Calculated properties

r2SCAN+U run on NiP₅O₁₄ (#14) finished: VBM offset between the two spin channels = 0.06 eV, conduction band edge splitting ΔE_c between spin channels = 5.60 eV